First-principles data

CsTlCl3 (space group Fm-3m) by r2SCAN meta-GGA -> volume of the conventional unit cell (40 atoms) 1390 Å³
InSe (indium monoselenide) (space group R-3m, #166) by PET-OMAD-S+D3(BJ) (machine-learned potential) -> unit cell volume (hexagonal axes, Z = 6) 329.7 Å³
W2SiO6 (space group Cm) by r2SCAN+rVV10 -> cell volume V 1267 Å³, number of atoms in the cell 108
Hg2Pb2SSe3 (space group R3m, #160) by r2SCAN meta-GGA -> unit cell volume (hexagonal axes) 790.5 Å³, number of formula units Z 3
face-centered cubic palladium by DFT (PBEsol) -> unit cell volume (4 atoms) 58.50 Å³
ZrSiO4 (zirconium silicate) (space group Cmmm, #65) by r2SCAN meta-GGA -> conventional cell volume (Z = 2) 123.7 Å³
CdSnSTe (space group P4/mmm) by r2SCAN meta-GGA -> cell volume V 106.0 Å³, number of formula units Z 1
CaCd2Mg3P4 (space group P-3m1, #164) by r2SCAN meta-GGA -> conventional cell volume 208.7 Å³, number of atoms in the cell 10
S7Si2Y2 (space group C2/m, #12) by DFT-LDA -> volume of the conventional unit cell (22 atoms) 496.9 Å³
ZrTi2SeS5 (space group Cm) by r2SCAN+rVV10 -> cell volume (Z = 2) 378.9 Å³, volume per atom 21.05 Å³
La3O (space group R-3c) by r2SCAN meta-GGA -> volume of the conventional unit cell (hexagonal axes, 24 atoms) 666.8 Å³
K2AgFeF6 (space group Fm-3m) by CHGNet 0.3.0 (machine-learned potential) -> cell volume (40 atoms) 671.7 Å³
AsBaMg2P (space group P4mm, #99) by DFT (PBEsol) -> conventional cell volume 141.7 Å³, number of atoms in the cell 5
Au2HfS3 (space group P21/m, #11) by r2SCAN+rVV10 -> unit cell volume (Z = 12) 1550 Å³
Sc3Sn (space group Pm-3m, #221) by rSCAN -> unit-cell volume (Z = 1) 91.50 Å³
K2PtCl6-type thallium zirconium chloride by HSEsol -> unit cell volume 986.4 Å³, number of atoms in the cell 36